First-principles data

According to r²SCAN+rVV10+SOC, Nb₃SiN [Cmcm] (remark: doubtful: it includes the strain energy of another functional's geometry) has an enthalpy of formation of -0.97 eV per atom.
According to r2SCAN meta-GGA, alpha-LiAlO₂ [R3̄m] has an enthalpy of formation of -2.97 eV per atom. Measurements on LiAlO2 (γ, P41212) find a formation enthalpy of -1188.7 kJ/mol (298.15 K, solution calorimetry).
At the r²SCAN+U level, NbW2O8 [P212121] shows an enthalpy of formation of -2.41 eV per atom.
According to r2SCAN meta-GGA, Pd₂AgZn₆ [P6̄2m] has an enthalpy of formation of -0.24 eV per atom.
At the HSE06 hybrid DFT level, SrInGe [C2/m] (remark: doubtful: it includes the strain energy of another functional's geometry) shows an enthalpy of formation of -0.50 eV per atom.
At the r²SCAN+rVV10 level, Rb₂PaU₂S₆ [C2/m] shows an enthalpy of formation of -1.80 eV per atom.
According to HSE06 hybrid DFT, La₂AgPb [Fm3̄m] has an enthalpy of formation of -0.56 eV per atom.
At the r²SCAN+SOC level, Ag₂ZnSiS₂Se₂ [Fmm2] shows an enthalpy of formation of -0.51 eV per atom.
According to r2SCAN meta-GGA, VWAl [Cmcm] has an enthalpy of formation of -0.15 eV per atom.
According to PET-OMat-S (machine-learned potential), TiCo₃Ni₂ [Amm2] has an enthalpy of formation of -0.08 eV per atom.
At the r2SCAN meta-GGA level, Be₃As₂ [Ia3̄] shows an enthalpy of formation of -0.14 eV per atom.
At the SCAN+rVV10 level, CsTe [Pbam] shows an enthalpy of formation of -1.06 eV per atom.
According to r²SCAN+rVV10, C₂₃H₃₄O₃ [P1] has an enthalpy of formation of -0.20 eV per atom.
According to r2SCAN meta-GGA, Na₃AgPu₂S₆ [C2/m] has an enthalpy of formation of -1.51 eV per atom.
At the r²SCAN+rVV10 level, AgZrCl₆ [C2/m] shows an enthalpy of formation of -1.54 eV per atom.
According to r2SCAN meta-GGA, Hf2TiN3 [I4/mmm] has an enthalpy of formation of -1.90 eV per atom.
According to r²SCAN+rVV10, RbAsCl₆ [F4̄3m] has an enthalpy of formation of -1.11 eV per atom.
According to r²SCAN+rVV10, Rb2HgCl4 [P21/m] has an enthalpy of formation of -1.68 eV per atom.
According to r2SCAN meta-GGA, Hf₆NS [R3̄] has an enthalpy of formation of -0.89 eV per atom.
At the HSE06 hybrid DFT level, Ra₂MgH₂S₂ [I4/mmm] shows an enthalpy of formation of -1.31 eV per atom.
According to HSE06 hybrid DFT, Sc3Rh2In3 [P-62m] (remark: doubtful: it includes the strain energy of another functional's geometry) has an enthalpy of formation of -0.83 eV per atom.
According to MACE-MPA-0 (machine-learned potential), In₅P₂AsN₂ [R3m] has an enthalpy of formation of 0.03 eV per atom.
According to r²SCAN+rVV10, Cs₂ThBr₆ [Fm3̄m] has an enthalpy of formation of -2.08 eV per atom.
According to r²SCAN+D3(BJ), ZrTiS₄ [C2/m] has an enthalpy of formation of -1.70 eV per atom.